Simulation summary

crystal & symmetry & functional & result \\
\hline
BaSr2CrF8 & P-1, No. 2 & r2SCAN+rVV10 & unit-cell volume (Z = 1) 194.0 Å³; volume per atom 16.17 Å³ \\
AgFe3CrSe5 & Cm & r²SCAN & cell volume 878.4 Å³; number of formula units Z 4; volume per atom 21.96 Å³ \\
SrLaRh2N2 & P-4m2, No. 115 & PET-OMat-S (machine-learned potential) & unit-cell volume 110.7 Å³; number of atoms in the cell 6 \\
PbAs2O6 & P-31m, No. 162 & PET-OMAD-S (machine-learned potential) & unit cell volume 116.7 Å³; number of formula units Z 1 \\
CaGd2Te4 & C2/m & r²SCAN & cell volume 503.4 Å³; number of atoms in the cell 14; volume per atom 35.96 Å³ \\
CaAlF6 & Fm-3m, No. 225 & DFT-LDA & cell volume 499.8 Å³; number of atoms in the cell 32 \\
In2GaAs3 & P6_3mc, No. 186 & PBEsol+D3(BJ) & conventional cell volume (12 atoms) 307.0 Å³; volume per atom 25.59 Å³ \\
CdZnSeTe & P3m1, No. 156 & GGA-PBEsol & unit cell volume 112.3 Å³; number of formula units Z 1 \\
Ca4SnSBr2 & Cccm, No. 66 & r2SCAN+rVV10 & unit cell volume 904.3 Å³; number of formula units Z 4 \\
CsGdCdSe3 & Cmcm, No. 63 & GGA-PBE & volume of the conventional unit cell 802.1 Å³; number of formula units Z 4; volume per atom 33.42 Å³ \\
Cu24Al7Te & Pm-3m, No. 221 & r²SCAN & cell volume V 397.4 Å³; number of formula units Z 1 \\
cubic perovskite GeTiO3 & - & LAK & unit cell volume 59.35 Å³; number of atoms in the cell 5; volume per atom 11.87 Å³ \\
BaSrHf2O6 & P4/mmm, No. 123 & GGA-PBE & unit cell volume 145.6 Å³; number of formula units Z 1 \\
TaSi & Pnma, No. 62 & HSEsol+SOC & cell volume (8 atoms) 118.9 Å³ \\
TaPd & P4/nmm, No. 129 & GGA-PBEsol & volume of the unit cell 64.46 Å³; number of formula units Z 2 \\
W3S5Te & Cm & PET-OMat-S+D3(BJ) (machine-learned potential) & conventional cell volume 342.2 Å³; number of atoms in the cell 18 \\
CoSiTe4 & P2_1, No. 4 & r2SCAN+rVV10 & unit cell volume 1905 Å³; number of atoms in the cell 72; volume per atom 26.46 Å³ \\
ordered Hg0.5Zn0.5Se & P3m1, No. 156 & PET-OMat-S (machine-learned potential) & cell volume (16 atoms) 433.7 Å³ \\
Mo6GaGe & Pm-3 & PET-OMAD-S (machine-learned potential) & unit cell volume (Z = 1) 118.2 Å³ \\
CuHgSi3As5 & P1, No. 1 & r²SCAN & volume of the unit cell (Z = 1) 218.8 Å³ \\
YMn4Th3N8 & P4/mmm, No. 123 & r²SCAN & volume of the conventional unit cell (16 atoms) 205.0 Å³ \\
V6CN5 & P-3m1, No. 164 & mBEEF & volume of the unit cell 104.0 Å³; number of atoms in the cell 12 \\
CeCu2Ge2 & I4/mmm, No. 139 & GGA-PBE & unit cell volume 177.1 Å³; number of atoms in the cell 10; volume per atom 17.71 Å³ \\
MgSnO2 & P4mm, No. 99 & PET-OMat-S+D3(BJ) (machine-learned potential) & volume of the conventional unit cell 66.56 Å³; number of atoms in the cell 4; volume per atom 16.64 Å³ \\
HfMnAu4 & P4/mmm, No. 123 & HSE12s & unit cell volume (6 atoms) 108.0 Å³ \\
Pb4SSeTe2 & R3m & GGA-PBEsol & cell volume V (hexagonal axes) 782.4 Å³; number of atoms in the cell 24 \\
Mn3CoNi4 & Cmmm, No. 65 & GGA-PBE & volume of the unit cell (Z = 2) 191.0 Å³; volume per atom 11.94 Å³ \\
La6RhIr2 & C2/c, No. 15 & r²SCAN & unit cell volume 1194 Å³; number of formula units Z 4; volume per atom 33.18 Å³ \\
rhombohedral BaTiO3 & R3m & PET-OMAD-S (machine-learned potential) & conventional cell volume (hexagonal axes) 191.7 Å³; number of atoms in the cell 15 \\
LiAlGe & F-43m, No. 216 & GGA-PBEsol & cell volume 211.3 Å³; number of atoms in the cell 12 \\
YAuP & P-6m2, No. 187 & DFT-LDA & unit-cell volume 57.02 Å³; number of formula units Z 1 \\
La2Bi3Te & P4mm & r2SCAN+rVV10 & unit-cell volume 196.4 Å³; number of atoms in the cell 6; volume per atom 32.74 Å³ \\